Simulation summary

compound  symmetry  theory  remark  result
CsThIr4Ge4  P4/nmm, no. 129  DFT-PBEsol  -  net magnetic moment 0.00 μB/formula unit
Mg2Fe5GeC2  P4/mbm, no. 127  DFT-PBE  -  total spin moment 0.00 μB/formula unit
La5Ge3  P63/mcm, no. 193  vdW-DF3-opt2  -  magnetic moment per formula unit 0.00 μB
TbAuSi  P63mc, no. 186  DFT-r2SCAN  4f moments left out  net moment 0.00 μB/formula unit